BaMn3Se4 (P6522, #179) by r²SCAN → total magnetization 0.00 μB per formula unit
cubic perovskite PrAlO3 by PBEsol+U+SOC (remark: other calculations of this phase find no net moment) → M_tot per f.u. 1.94 μB
NiSnO3 (R-3, #148) by MGGAC (remark: other calculations of this phase find no net moment) → magnetic moment per formula unit 2.0 μB
AlAsO3 (Pnma) by r²SCAN → net moment per formula unit 0.00 μB
Ta4Pd2C3 (P-3m1, #164) by r²SCAN → total magnetic moment 0.00 μB/formula unit
SO2 (Imm2, #44) by HSE06+D3 → total magnetic moment 0.00 μB/formula unit
CsGaO2 (Ima2, #46) by r²SCAN → total magnetic moment 0.00 μB/formula unit
V2Fe3Al (P4/mmm, #123) by AM05 (remark: other calculations of this phase find no net moment) → total magnetic moment 0.78 μB/formula unit
MoFe3 (I4/mmm, #139) by SCAN+rVV10 (remark: doubtful: it relaxed to a cell whose proportions differ from the given one's by over 8%; another spin order may be lower) → M_tot per f.u. 6.08 μB
ScWC2 (I41/amd, #141) by PBEsol → net magnetic moment 0.00 μB per formula unit
PbO (P213) by r²SCAN+rVV10 → net moment 0.00 μB/formula unit
Mg4Mn3Ga3 (R3, #146) by r²SCAN → total spin moment 2.88 μB/formula unit